DFT results

r²SCAN predicts that Y<sub>2</sub>NiGaSn<sub>5</sub> (Amm2, No. 38) has a crystallographic density D<sub>x</sub> of 6.97 g/cc, an energy above the convex hull of competing phases of 44 meV atom⁻¹, an atomization energy per atom of 4.04 eV atom⁻¹ and a total DOS at the Fermi energy of 0.35 per eV per atom.
r²SCAN+rVV10 gives SrSb<sub>2</sub> (P2<sub>1</sub>/m, No. 11) a Sb 5s electron count per atom (filled states) of 1.8, a barycentre of the filled part of the Sb 5s band referenced to the Fermi energy of -9.56 eV, a Sb 5p electron count per atom (filled states) of 3.8 and a barycentre of the filled part of the Sb 5p band referenced to the Fermi energy of -2.91 eV.
r²SCAN gives BaCuAsF (P4/nmm, No. 129) an imaginary part of the interband dielectric function at 0.5 eV of 1.4, an imaginary part of the interband dielectric function at 0.75 eV of 0.81, an imaginary part of the interband dielectric function at 1 eV of 0.34, an imaginary part of the interband dielectric function at 1.25 eV of 0.42, an imaginary part of the interband dielectric function at 1.5 eV of 0.49 and an imaginary part of the interband dielectric function at 2 eV of 0.89.
r²SCAN+rVV10 with HSE06 band edges gives Pnma MoO3(100) on P-421m BaS3(100) a VBO (MoO<sub>3</sub> − BaS<sub>3</sub>) of -2.81 eV and a CBO (MoO<sub>3</sub> − BaS<sub>3</sub>) of -2.06 eV.